First-principles data

r2SCAN+rVV10 with HSE06 band edges run on Cu1 Ge1 La3 Se7 [P63, No. 173], F at the Se position, Wyckoff position 6c at (0.1, 0.58, 0.26), growth conditions giving the defect its lowest formation energy finished: charge-state +1 formation energy (EF at the VB maximum) = 0.68 eV, charge-state 0 formation energy (EF at the VB maximum) = 2.08 eV, charge-state -1 formation energy (EF at the VB maximum) = 2.81 eV